DFT results

Calculations on Li2HgAl (space group No. 123) (wavelength: 350, thickness: 10) with GGA-PBEsol yield a lowest principal plasma energy of 7.50 eV, an intermediate-to-maximum principal plasma frequency ratio of 1, a reflectance (350 nm) of 80 %, a plasmonic figure of merit −ε′/ε″ at 350 nm of 2.63, a L* colour parameter of 92 and a CIELAB red–green component of -2.

Calculations on Sc2PtAg (space group No. 225) (wavelength: 633, thickness: 10) with GGA-PBEsol yield a lowest principal plasma energy of 5.17 eV, an intermediate-to-maximum principal plasma frequency ratio of 1, a reflectance (633 nm) of 44 %, a plasmonic figure of merit −ε′/ε″ at 633 nm of 0.30, a L* colour parameter of 65 and a CIELAB red–green component of 11.

With r²SCAN, we obtain for Cu14ZnB22O33 (space group No. 8) (wavelength: 633, thickness: 10) a lowest principal plasma energy of 0.00 eV, an intermediate-to-maximum principal plasma frequency ratio of 0.99, an optical transmission window width above the lowest-energy plasmon of 0.00 eV, a reflectance (633 nm) of 42 %, a plasmonic figure of merit −ε′/ε″ at 633 nm of 0.32 and a L* colour parameter of 68.

With GGA-PBEsol, we obtain for PdTe2 (space group No. 205) (wavelength: 250, thickness: 10) a lowest principal plasma energy of 2.89 eV, an intermediate-to-maximum principal plasma frequency ratio of 1, a reflectance (250 nm) of 47 %, a plasmonic figure of merit −ε′/ε″ at 250 nm of 0.57, a L* colour parameter of 83 and a CIELAB red–green component of -2.

Calculations on LuNiSn4 (space group No. 63) (wavelength: 633, thickness: 10) with GGA-PBEsol yield a lowest principal plasma energy of 2.73 eV, an intermediate-to-maximum principal plasma frequency ratio of 0.89, a reflectance (633 nm) of 65 %, a plasmonic figure of merit −ε′/ε″ at 633 nm of 0.29, a L* colour parameter of 84 and a CIELAB red–green component of -2.

With GGA-PBEsol, we obtain for PdGaAl (space group No. 62) (wavelength: 633, thickness: 10) a lowest principal plasma energy of 7.86 eV, a reflectance (633 nm) of 82 %, a plasmonic figure of merit −ε′/ε″ at 633 nm of 2.50, a L* colour parameter of 84, a CIELAB red–green component of 10 and a b* of 19.

Calculations on HgI4 (space group No. 63) with r2SCAN+rVV10 yield a lowest principal plasma energy of 0.01 eV, an α_sol (flat surface) of 49 %, a plasmonic figure of merit −ε′/ε″ at 633 nm of 0.00, a reflectance (633 nm) of 50 %, a visible light transmittance of a film 10 nm thick of 86 % and a reflectance difference between polarizations at 633 nm of 55 points.

With GGA-PBEsol, we obtain for BaTl3Ge (space group No. 107) (wavelength: 532, thickness: 10) a lowest principal plasma energy of 2.26 eV, a reflectance (532 nm) of 67 %, a plasmonic figure of merit −ε′/ε″ at 532 nm of 0.62, a L* colour parameter of 84, a CIELAB red–green component of -3 and a b* of 4.